Simulation summary

With r2SCAN meta-GGA, we obtain for Cu1 Te3 Ti1 Tl1 in P21/m a magnetic moment per formula unit of 0.00 μB.
Calculations on InGeSi in P2/m with r2SCAN meta-GGA yield a magnetic moment of 0.00 μB/formula unit.
Calculations on O6 V2 W1 in P42/mnm with r2SCAN meta-GGA yield a magnetic moment of 0.00 μB/formula unit.
Calculations on C2 F5 La1 Mg3 N4 in Cm with HSE06 hybrid DFT yield a total spin moment of 0.00 μB/formula unit.
Calculations on Fe5 Ge1 Zr1 in P4/nmm with r2SCAN meta-GGA yield a net magnetic moment of 13.15 μB per formula unit.
With r2SCAN meta-GGA, we obtain for Cd1 Hf1 O3 in R-3 a net moment of 0.00 μB/formula unit.
Calculations on Co5 Mn1 Pd2 in I4/mmm with MS-B86bl (remark: another spin order may be lower) yield a net moment of 13.47 μB/formula unit.
With r2SCAN meta-GGA, we obtain for Ir1 Li2 Mg1 in P-43m a net moment of 0.00 μB/formula unit.